Computed values

r2SCAN+U predicts that rhombohedral MgNiMn3O8 (space group R-3m, #166) has an in-plane (ab) electron effective mass of 1.4 m_0 and an effective electron mass in the c direction of 1.8 m_0.

HISS gives orthorhombic Ba3Y (space group Cmmm, #65) a lowest ω_opt(Γ) (< 0 if imaginary) of 20.96 cm-1.

r2SCAN predicts that Zr4In (space group Imma) (remark: metallic, and in good metals electrons carry most of the heat) has a Pugh's ratio B/G of 2.81, a compressional wave velocity of 4.46 km/s, a S-wave velocity V_S of 2.19 km/s, an average sound speed v_avg of 2.46 km/s, a T_Debye of 260 K and a minimum lattice thermal conductivity κ_min of 0.62 W/mK.

r2SCAN predicts that monoclinic Hf2TiNi2Pd2As4 (space group Pm, #6) has a Drude plasma energy ħΩ_p of 1.06 eV, a v_F,rms of 2.31 ×10⁵ m/s, a figure of merit ρ_0λ of 112 ×10⁻¹⁶ Ω m², an ω_p,min of 0.83 eV, a Drude plasma energy (maximum over directions) of 1.17 eV and a best-axis ρλ of 93.5 ×10⁻¹⁶ Ω m².

r2SCAN predicts that rhombohedral Ba7Ti2Nb4O21 (space group R-3m, #166) has a root-mean-square displacement of barium along the c axis at 298 K of 0.082 Å, a 298 K rms displacement ⟨u_⊥c²⟩^(1/2) of barium atoms of 0.080 Å, a root-mean-square displacement of titanium along the c axis at 298 K of 0.063 Å, a 298 K rms displacement ⟨u_⊥c²⟩^(1/2) of titanium atoms of 0.067 Å, a root-mean-square displacement of niobium along the c axis at 298 K of 0.061 Å and a 298 K rms displacement ⟨u_⊥c²⟩^(1/2) of niobium atoms of 0.064 Å.

r2SCAN predicts that Co2Ni3As2 (space group Ibam) has a maximum on-site magnetic moment of 1.07 Bohr magnetons, a saturation magnetic polarisation J_s of 0.00 T, an absolute value of the spin polarization at E_F of 0.00 % and an energy change from FM to the most stable non-FM ordering of -22 meV per magnetic atom.

HSE06 gives Ba4BiO6 (space group R-3c) a K_0 of 76 GPa.

r2SCAN gives EuPdSbO6 (space group P-31c) an opposite-spin valence band edge below the VBM of 0.18 eV and a width of the fully spin-polarized energy window above the CBM of 1.79 eV.

diffusion Monte Carlo on cohesion (with LDA's fixed nodes, against r2SCAN+rVV10) predicts that zinc-blende BeS has a DMC correction to E_coh of -0.30 eV/atom.

r2SCAN predicts that monoclinic Nb4Rh3Pt2 (space group C2/m, #12) has a stiffness coefficient c46 of 8.7 GPa.

r2SCAN predicts that cubic LaYMgGa (space group F-43m, #216) has a number of 5d electrons per lanthanum atom in filled states of 2.7, a mean energy of the filled lanthanum 5d states measured from the Fermi level of -1.59 eV, a number of 4f electrons per lanthanum atom in filled states of 0.1, a mean energy of the filled lanthanum 4f states measured from the Fermi level of -0.87 eV, a number of 4d electrons per yttrium atom in filled states of 2.0 and a mean energy of the filled yttrium 4d states measured from the Fermi level of -1.37 eV.

HSE06 predicts that tetragonal Rb2CdCl4 (space group I4/mmm, #139) has an ε_∞ of 2.62, a refractive index of 1.62, a birefringence of 0.017, a sub-gap reflectivity R of 0.056 and an electronic polarisability of 18.1 Å³ per formula unit.

HSE06 with spin-orbit coupling where it matters, averaged at 300 K, over all directions gives rhombohedral ScSbO3 (space group R-3, #148) (carriers: holes) an average hole effective mass (HSE06) of 1.01 m_0.

r2SCAN+rVV10 predicts that PbBi6PtI12 (space group R-3) has an in-plane (ab) electron effective mass of 1.0 m_0 and an effective electron mass in the c direction of 0.68 m_0.

r2SCAN+rVV10 shifted to the HSE06 gap predicts that cubic Hg3MnTe4 (space group P-43m, #215) has an α_dir(589 nm) of 15 per μm and a theoretical maximum power conversion efficiency of a 0.5 μm thick solar cell from direct absorption of 24.9 %.

r2SCAN predicts that DyZrPb (space group P4/nmm) (remark: 4f moments left out; the magnetic order is undecided) has a magnetization M of 0.03 Bohr magnetons per atom.

r2SCAN predicts that Sc3Au2Al (space group P4/mmm) has a main component V_zz of the EFG tensor at Al of -0.34 ×10²¹ V/m², a η_Q(Al) of 0.00, a size of the Al NMR quadrupolar coupling C_Q of 1.19 MHz and a highest Al NQR frequency of 0.358 MHz.

HSE06 predicts that tetragonal Ta4N3 (space group I4/mmm, #139) has an electronic DOS in a window of about ±0.2 eV centered on the Fermi energy of 0.235 states/eV per atom.

Experiment gives MgAl2O4 (spinel, Fd-3m) a static permittivity of 8.3 (ceramic, at 1 MHz). r2SCAN gives CaFe2O4-type MgAl2O4 a total (electronic + ionic) dielectric constant of 14.9.

Experiment gives SrY2O4 (Pnma) a thermal conductivity of 7.6 W/(m K) (polycrystal, 300 K, 98.8% dense, laser flash). r2SCAN gives orthorhombic SrY2O4 (space group Cmcm, #63) (temperature: 300 K) a κ_L along a of 11 W/mK, a lattice contribution to the b-axis thermal conductivity of 7.5 W/mK and a κ_ph ∥ c of 6.2 W/mK.

HSE06+D3(BJ) predicts that V2Zr2Se7Te (space group Pm) has a calculated E_gap of 0.00 eV.

r2SCAN gives trigonal CsV2TeO8 (space group P-3, #147) a light transmittance τ_v of a 10 nm layer of 97 %, an energy width ΔE of the hyperbolic window of 0.19 eV and a mean interband ε″ (800–2500 nm) of 1.6.

r2SCAN+U+rVV10 shifted to the HSE06 gap gives rhombohedral TiGeO3 (space group R-3, #148) an ordinary refractive index at 589 nm of 2.61 and a refractive index at 589 nm for light polarized along c of 2.37.

r2SCAN+rVV10 gives triclinic K2Sb2TeSe3 (space group P1, #1) a calculated E_gap of 1.25 eV.